## BaZrS3 in R-3c, no. 167
DFT (r2SCAN) results
cell volume V (hexagonal axes): 756.2 Å³
number of formula units Z: 6
volume per atom: 25.21 Å³

## Heusler Pd2ZrSn
DFT (r2SCAN) results
volume of the unit cell (Z = 4): 287.7 Å³
volume per atom: 17.98 Å³

## zvyagintsevite (Pd3Pb)
DFT (PBE) results
conventional cell volume: 69.52 Å³
number of atoms in the cell: 4

## MgSn2S2Se in Immm
hybrid DFT (HSE06) results
cell volume (Z = 2): 279.3 Å³
volume per atom: 23.27 Å³